Cd₇S₅Se₂ [No. 12]; PBEsol; volume 20.4 Å³/atom
CuGaLaNi [No. 160]; r2SCAN; colour CIELAB (L*) 78; colour CIELAB (a*) 4; colour CIELAB (b*) 4; colour CIELAB (C*) 6
Ca₂MnO₆Pt [No. 12]; r2SCAN+U; elastic constant (C11) 311 GPa; elastic constant (C12) 82.7 GPa; elastic constant (C13) 153 GPa; elastic constant (C22) 287 GPa; elastic constant (C23) 146 GPa; elastic constant (C33) 299 GPa
Al₂Co [No. 63]; r2SCAN+SOC; density of states within about 0.2 eV of the Fermi level 0.402 states/eV per atom
Au(111)/Rb₂SnCl₆(111), fit 2; r2SCAN+rVV10 with HSE06 band edges (remark: this method failed a lab check: a barrier's change between two metals on one substrate); electron barrier 0.762 eV; hole barrier 3.01 eV
Fe₂Sn₂Y [No. 139]; LDA; magnetic moment 0.98 μB/atom
Cs₆OPo₂ [No. 164]; r2SCAN + spin-orbit coupling; r2SCAN gap with the coupling 1.51 eV
SrMgPd [P4/nmm]; r2SCAN; absorption of a small sphere in water (400 to 700 nm) 33 μm²/μm³; absorption of a small sphere in water (700 to 1350 nm) 4.0 μm²/μm³
alpha-AlCl₄Cu, electrons; r2SCAN + spin-orbit coupling; highest power factor over relaxation time (300 K) 2.7 ×10¹⁰ W/(m K² s); highest power factor over relaxation time (600 K) 7.3 ×10¹⁰ W/(m K² s); highest power factor over relaxation time (900 K) 13 ×10¹⁰ W/(m K² s)
WC-type NNb, electrons; HSE06 + spin-orbit coupling; Seebeck coefficient at 900 K (doping 1e+18 per cm³) 47 μV/K; Seebeck coefficient at 900 K (doping 1e+19 per cm³) 45 μV/K; Seebeck coefficient at 900 K (doping 1e+20 per cm³) 25 μV/K; Seebeck coefficient at 900 K (doping 1e+21 per cm³) -59 μV/K
BiLu₂O₂ [No. 164]; r2SCAN+rVV10; formation energy -2.83 eV/atom
Ni(111) on ZrO2(001) (tetragonal zirconia structure); r2SCAN+rVV10 with HSE06 band edges; electron barrier 1.40 eV [lab value: Ni on ZrO2: Schottky barrier for electrons 3.2 eV (ALD film on (100) Si, internal photoemission)]
InAsO3 [R3m]; HSE06; calculated smallest direct gap 4.938 eV
Y6UO12 [R-3]; MACE-MPA-0 (machine-learned potential); volume 14.5 Å³/atom
As₂ReSc₆ [No. 189]; r2SCAN; magnetic moment 0.00 μB/atom
Mg₂Pd₃Sc [No. 65]; r2SCAN; interband ε2 (3 eV) 9.2; interband ε2 (5 eV) 6.5
BiInMoO6 [P-31c]; r2SCAN; energy above hull 134 meV/atom; cohesive energy 4.78 eV/atom; density 7.02 g/cm³; formation energy with spin-orbit coupling -1.677 eV/atom
GeIrTe [No. 14], holes; HSE06 + spin-orbit coupling; highest power factor over relaxation time (with a coefficient of at least 100 microvolt per K, 300 K) 16 ×10¹⁰ W/(m K² s)
Cr₄GaS₈Zn [No. 216]; r2SCAN + spin-orbit coupling; orbital moments (spins along a, Cr) -0.019 μB
In₅Ni₂Zr [No. 139]; HSE06; calculated band gap 0.00 eV
CoGe₂ [No. 12], under biaxial strain of +1% in the (001) plane; r2SCAN; calculated band gap 0.00 eV [lab value: unstrained CoGe2 (phase not stated): band gap 0 eV (metallic, no gap)]
CaK₄Np₃O₁₂ [No. 229]; r2SCAN; bulk modulus 106 GPa
Y6SnAs3S2 [C2/m]; r2SCAN; wavelength (dip in reflectance) 600 nm; reflectance (dip in reflectance) 29 %
GdRh₅Si₃ [No. 176], 155Gd Mössbauer spectrum; r2SCAN; isomer shift against a source in SmPd3 (Gd) 0.48 mm/s; quadrupole coupling (Gd) -2.51 mm/s; field gradient Vzz (Gd) -5.69 ×10²¹ V/m²; field gradient's asymmetry (Gd) 0.77
BiCaO₆Ru [No. 163]; r2SCAN; mean on site force constant (Ca) 96 N/m; mean on site force constant (Bi) 403 N/m; mean on site force constant (Ru) 555 N/m; mean on site force constant (O) 187 N/m
Co₆MgSc₁₂ [No. 204]; r2SCAN; formation energy -0.12 eV/atom
Ce₂PdS₄ [No. 43]; r2SCAN shifted to the HSE06 gap; refractive index at 589 nm (along a) 2.51; refractive index at 589 nm (along b) 2.78; refractive index at 589 nm (along c) 2.57
Cr₂AlC(0001)/As₂Te₃(001) interface; r2SCAN+rVV10; shortest distance across 2.33 Å; interface dipole 0.64 eV
Ru-ended RuSi(111) (caesium chloride structure)–Cr(110) interface; r2SCAN+rVV10; work of separation 4.03 J/m²; work of adhesion (at most twice the metal's surface energy) 4.03 J/m²; contact angle 73 degrees; spacing 1.95 Å
ThSe(100)/NbFeSb(100); r2SCAN+rVV10 with HSE06 band edges (remark: this method failed a lab check: a barrier's change between two metals on one substrate); electron barrier 0.253 eV; hole barrier 1.00 eV
Ge₂Mg₆Si [No. 71]; HSE06; calculated band gap 0.52 eV
Bi₂CaO₄ [No. 12]; r2SCAN and r2SCAN+rVV10; static dielectric constant 26.2